First-principles data

* monoclinic Sc$_6$N$_5$ (C2/m, no. 12): r2SCAN meta-GGA cell volume V (22 atoms) 276.1 Å³
* rhombohedral Y$_4$GaN$_5$ (R$\bar{3}$m, no. 166): GGA-PBE cell volume V (hexagonal axes) 413.0 Å³, number of atoms in the cell 30
* rhombohedral KLa$_2$AgS$_4$ (R3m, no. 160): r2SCAN meta-GGA cell volume V (hexagonal axes) 661.0 Å³, number of formula units Z 3, volume per atom 27.54 Å³
* Hf3ZrN (Pm-3m): DFT-LDA cell volume V (5 atoms) 86.45 Å³, volume per atom 17.29 Å³
* LaCo2B2 (I4/mmm): r2SCAN meta-GGA cell volume V 131.7 Å³, number of atoms in the cell 10
* In2GaSb3 (I-4m2): PET-MAD-S 1.6 (machine-learned potential) cell volume V 395.2 Å³, number of atoms in the cell 12, volume per atom 32.93 Å³
* monoclinic PbSnO$_2$ (P2$_1$/m, no. 11): rev-vdW-DF2 cell volume V (Z = 2) 154.0 Å³
* rhombohedral NiCo$_2$TiO$_6$ (R3, no. 146): r2SCAN meta-GGA cell volume V (hexagonal axes) 283.5 Å³, number of formula units Z 3, volume per atom 9.449 Å³
* cubic MnAu$_2$Ga (Fm$\bar{3}$m, no. 225): GGA-PBEsol cell volume V (Z = 4) 252.5 Å³
* monoclinic Sn$_2$PtSe$_6$ (C2/m, no. 12): r2SCAN+D3(BJ) cell volume V 443.4 Å³, number of formula units Z 2, volume per atom 24.64 Å³
* hexagonal LaRu$_3$B$_2$ (P6/mmm, no. 191): r2SCAN meta-GGA cell volume V (Z = 1) 81.72 Å³
* cubic Fr$_2$LaInI$_6$ (Fm$\bar{3}$m, no. 225): r2SCAN meta-GGA cell volume V (40 atoms) 2169 Å³
* orthorhombic MgSi$_5$ (Cmcm, no. 63): GGA-PBEsol cell volume V (144 atoms) 2915 Å³, volume per atom 20.24 Å³
* tetragonal ScPd$_2$Cu (I4/mmm, no. 139): rev-vdW-DF2 cell volume V (Z = 2) 121.6 Å³, volume per atom 15.21 Å³
* SiGe (Pnnm): GFN1-xTB (tight binding) cell volume V (8 atoms) 185.5 Å³, volume per atom 23.18 Å³
* Ca2LaNi4Ga2 (C2/m): r2SCAN meta-GGA cell volume V 336.2 Å³, number of atoms in the cell 18, volume per atom 18.68 Å³
* orthorhombic TiAl (Pmma, no. 51): EAM (force field) cell volume V 133.2 Å³, number of atoms in the cell 8
* cubic SrAg$_3$ (Pm$\bar{3}$m, no. 221): PET-OMAD-S (machine-learned potential) cell volume V 89.14 Å³, number of atoms in the cell 4, volume per atom 22.28 Å³
* triclinic KH$_3$As$_4$O$_{12}$ (P1, no. 1): r2SCAN meta-GGA cell volume V (20 atoms) 241.8 Å³
* tetragonal ZrZnGa$_2$ (P4/mmm, no. 123): r2SCAN+SOC cell volume V (Z = 1) 66.07 Å³
* hexagonal YGa$_3$N$_4$ (P$\bar{6}$m2, no. 187): GGA-PBE cell volume V 104.7 Å³, number of formula units Z 1
* orthorhombic CaIrAu (Imma, no. 74): r2SCAN meta-GGA cell volume V 231.3 Å³, number of atoms in the cell 12
* monoclinic Ba$_2$BiTaO$_6$: MACE-MPA-0+D3(BJ) (machine-learned potential) cell volume V (Z = 2) 320.6 Å³
* In3Li5O4 (P2): r2SCAN meta-GGA cell volume V (12 atoms) 187.4 Å³, volume per atom 15.62 Å³